r2SCAN run on ZrCu₇In₅ (Imm2) finished: real dielectric function ε_1(633 nm) = -3.3, imaginary part of the dielectric function at 633 nm = 19
r2SCAN run on TlBa₂NbO₆(202̄5) surface (R3̄) finished: E_surf = 1.05 J/m^2
r²SCAN+U run on V₂O₃F (Imma), at a temperature of 600 K finished: phonon frequency below which 50% of the heat is carried for a grain size of 100 nm = 140 cm^-1, phonon frequency below which 90% of the heat is carried for a grain size of 100 nm = 350 cm^-1
r2SCAN run on TiGe₂ (P6₂22) finished: highest lattice vibrational frequency = 300 cm^-1, phonon band center = 181 cm^-1, Debye temperature from the mean phonon frequency = 347 K, largest gap in the vibrational density of states (VDOS) = 0 cm^-1, zero-point energy (ZPE) = 33.6 meV/atom, specific heat at constant volume at 298 K = 0.362 J/(g K)
r²SCAN + SOC run on Fe2Co (Cmmm) finished: Co orbital moment for magnetization along the c axis = 0.062 Bohr magnetons, local orbital moment on Co for spin quantisation along the a axis = 0.061 Bohr magnetons
PBEsol run on RhPd2Sn (P4/mmm), on the lattice of RhNi2Sn finished: lowest zone-centre optic mode frequency (negative when imaginary) = 171.4 cm^-1
r2SCAN run on Ru₀.₅Ir₀.₅O₂ (P4₂/mnm), random solid solution finished: average magnitude of the local Ir spin moment (atomic spheres) = 0.13 Bohr magnetons, average magnitude of the local Ru spin moment (atomic spheres) = 0.54 Bohr magnetons
r²SCAN+rVV10 run on Rb₃BrCl₂ (Immm) finished: E above hull = 9 meV/atom, cohesive energy = 3.27 eV/atom, mass per unit volume = 3.07 g cm⁻³
r2SCAN run on Ru2AuZn9 (P4/mmm) finished: Ru-4d N(E_F) per eV per Ru atom = 1.04, Au-5d N(E_F) per eV per Au atom = 0.046, Zn-3d N(E_F) per eV per Zn atom = 0.009
r2SCAN run on LaMn₂Si₂C (P4/mmm) finished: G = 89.7 GPa, Young's modulus = 212 GPa, Poisson coefficient = 0.18, mass per unit volume = 5.80 g cm⁻³, bulk modulus −V(∂P/∂V) = 112 GPa, universal elastic anisotropy index = 0.01
HSE06 with r²SCAN's spin-orbit shift run on 2D heterostructure SnSe₂/HfNCl finished: theoretical bandgap of HfNCl = 3.373 eV, theoretical bandgap of SnSe₂ = 1.452 eV
r²SCAN shifted to the HSE06 gap run on Bi3OsO7 (P21) finished: refractive index at 589 nm for light polarized almost perpendicular to the bc plane = 3.34, refractive index (589 nm, 5° from c) = 3.92, refractive index n_b at 589 nm = 4.88
r2SCAN run on ScWIr₆ (P4/mmm) finished: n(Sc 3d) per atom summed over filled states = 2.0, E_F-referenced center of mass of the occupied Sc 3d partial DOS = -2.88 eV, n(W 5d) per atom summed over filled states = 4.8, E_F-referenced center of mass of the occupied W 5d partial DOS = -3.85 eV, n(Ir 5d) per atom summed over filled states = 7.9, E_F-referenced center of mass of the occupied Ir 5d partial DOS = -3.38 eV
r2SCAN run on CaYMg₆ (Amm2) finished: Im ε_inter at ħω = 3 eV = 7.2, Im ε_inter at ħω = 5 eV = 3.1
PET-MAD-S 1.6 (machine-learned potential) run on IrPd₂Ge₄ (P1̄) finished: ΔE_f = -0.29 eV/atom
r²SCAN+rVV10 with HSE06 band edges run on F4̄3m CdS(110)/P4̄m2 AlGaAs₂(100) [zincblende (110)] heterointerface, fit 3 (remark: this method missed its lab check) finished: E_v(CdS) - E_v(AlGaAs₂) = -1.25 eV, E_c(CdS) - E_c(AlGaAs₂) = -0.89 eV
r2SCAN run on HfZr₄N₄ (I4/m) finished: theoretical band gap = 0.00 eV
PET-OMat-S (machine-learned potential) run on InGa₄Al₂P₇ (R3m) finished: elastic modulus C44 = 39.69 GPa, Poisson's ratio (Voigt–Reuss–Hill average) = 0.248, empirical-model Hv = 6.792 GPa, aggregate compressional wave velocity V_P = 6.069 km s⁻¹, v_t (polycrystal) = 3.512 km s⁻¹, Debye temperature (elastic) = 416.7 K
HSE06 run on alpha-quartz SiO₂, complex of a magnesium atom occupying a silicon lattice site and a magnesium atom occupying a silicon lattice site (remark: Mg_Si–Mg_Si can rearrange into a lower defect) finished: pair binding energy (Mg(Si)⁻¹ + Mg(Si)⁻¹ -> (Mg(Si)-Mg(Si))⁻², energy cost of separating the pair) = 1.18 eV
r2SCAN run on Zr₆Fe₂Au (Immm) finished: magnetic moment = 0.00 μB/atom
HSE06 + SOC run on CdO (Fm3̄m), hole carriers finished: Seebeck coefficient (1e+18 cm⁻³ doping, 900 K) = 224 μV K⁻¹, Seebeck coefficient (1e+19 cm⁻³ doping, 900 K) = 665 μV K⁻¹, Seebeck coefficient (1e+20 cm⁻³ doping, 900 K) = 484 μV K⁻¹, Seebeck coefficient (1e+21 cm⁻³ doping, 900 K) = 286 μV K⁻¹
r²SCAN+rVV10 run on Rb2Th2S5 (Cmce), at 300 K finished: cubic anharmonicity of the forces at classical thermal amplitudes as a percentage of the harmonic term = 17, percentage of the inverse lifetime of heat-carrying phonons due to four-phonon collisions = 5, tunnelling contribution as a percentage of thermal conductivity = 10
r²SCAN+rVV10 run on RbAgUTe3 (Cmcm) finished: magnetic moment = 0.00 μB/atom
MS-B86bl run on CaZnSi(112̄0) surface (P6₃/mmc), 10.4 Å thick layer finished: surface electron affinity = 3.48 eV